triclinic C7H6CuIN4 in P-1 by r2SCAN+rVV10 -> conventional cell volume 437.0 Å³, number of atoms in the cell 38
SrCdSnGeO6 in R3 by hybrid DFT (HSE06) -> conventional cell volume (hexagonal axes) 387.0 Å³, number of atoms in the cell 30
cubic BaPbTi2O6 in Fm-3m by PET-MAD-S 1.6 (machine-learned potential) -> conventional cell volume (40 atoms) 497.1 Å³
monoclinic CoAl2Cl8 in C2/c by r2SCAN+U+rVV10 -> conventional cell volume 1089 Å³, number of atoms in the cell 44
monoclinic Rb2Zr3Te6 in C2/m by DFT (r2SCAN) -> conventional cell volume 779.2 Å³, number of formula units Z 2, volume per atom 35.42 Å³
monoclinic CsAuBr4 in P2_1/c by r2SCAN+rVV10 -> conventional cell volume 421.2 Å³, number of atoms in the cell 12, volume per atom 35.10 Å³
monoclinic RbSrRu2O8 in C2/m by DFT (r2SCAN) -> conventional cell volume 449.0 Å³, number of atoms in the cell 24
MoPt in Pmma by DFT (PBE) -> conventional cell volume 61.44 Å³, number of formula units Z 2
tetragonal PrPt3P in P4/nmm by DFT (r2SCAN) -> conventional cell volume 182.6 Å³, number of formula units Z 2
monoclinic Hg4SeS2Te in Pm by DFT-LDA -> conventional cell volume 222.2 Å³, number of formula units Z 1, volume per atom 27.77 Å³
orthorhombic Cs5AgS2 in Imm2 by DFT (PBE) -> conventional cell volume 875.7 Å³, number of atoms in the cell 16, volume per atom 54.73 Å³
cubic TiPtPb in F-43m by DFT (PBEsol) -> conventional cell volume (Z = 4) 245.0 Å³, volume per atom 20.42 Å³
wurtzite AlP in P63mc by DFT (PBEsol) -> conventional cell volume 81.87 Å³, number of formula units Z 2
NaF2 in Immm by r2SCAN+rVV10 -> conventional cell volume (12 atoms) 162.8 Å³
Cs2SrCaH6 in Fm-3m by DFT (r2SCAN) -> conventional cell volume 846.9 Å³, number of formula units Z 4
LuBiAl2O6 in Fm-3m by DFT (r2SCAN) -> conventional cell volume (40 atoms) 405.6 Å³